## elemental silicon-I, N_Si-Ni_i pair
HSE06 results
remark: shallow levels aren't counted
maximum stable defect charge q: 1 e

## zinc-blende InP (space group F-43m), Cd on In's site next to Cd on In's site
HSE06 results
remark: the host may rearrange around Cd_In–Cd_In(+1); shallow levels aren't counted
maximum stable defect charge q: 1 e

## BN (space group F-43m), Si on B's site
HSE06 results
remark: shallow levels aren't counted
maximum stable defect charge q: 1 e
min. stable charge state: -1 e

## 4H-carborundum, F_i-O_i pair
HSE06 results
remark: shallow levels aren't counted
maximum stable defect charge q: 1 e
min. stable charge state: -1 e